Computed values

Crystal, Symmetry, System, Method, Remark, Result
BaEuZnS3, Cmcm, -, r²SCAN+rVV10, -, avg. Bader charge (Ba) 1.48 e; avg. Bader charge (Eu) 1.50 e; avg. Bader charge (Zn) 0.81 e; avg. Bader charge (S) -1.27 e
Zn3O(SO4)2, P21/m, "C_O defect, site 2e, (x, y, z) = (0.63, 0.25, 0.26), μ limit with the lowest defect E_form", r²SCAN with HSE06 band edges, -, "defect formation energy ΔH_D,q (q = +2, E_F = E_V) 0.26 eV; defect formation energy ΔH_D,q (q = +1, E_F = E_V) 2.01 eV; defect formation energy ΔH_D,q (q = 0, E_F = E_V) 4.40 eV; defect formation energy ΔH_D,q (q = -1, E_F = E_V) 8.44 eV; defect formation energy ΔH_D,q (q = -2, E_F = E_V) 12.68 eV"
C13H20ClN3O2, P-1, -, r²SCAN+rVV10, -, m_e* at 21° from a 5.6 m_e; effective electron mass at 14° to the [1−10] direction 8.8 m_e
zinc scandium selenide (ZnScSe2), R-3m, using the MgScSe2 cell parameters, HSE06, without LO-TO splitting, highest Γ-point phonon frequency 285 cm⁻¹
SrGeV2O8, C2/m, -, r2SCAN, -, C11 91.5 GPa; C12 48.7 GPa; C13 29.1 GPa; C22 201 GPa; C23 58.3 GPa; C33 125 GPa
Sc6In2O, Fm-3m, -, PET-OMAD-S (machine-learned potential), -, volume per atom 19.4 Å³/atom
potassium scandium aluminum selenide (K3Sc2AlSe6), C2/m, -, r²SCAN+rVV10, -, volume per atom 25.0 Å³/atom
Sr5Au2O8, I4/mmm, -, r2SCAN, -, E_hull 0.0 meV per atom; cohesive energy 4.77 eV per atom; theoretical density 7.07 g/cm3; energy of formation including the spin-orbit interaction -2.213 eV per atom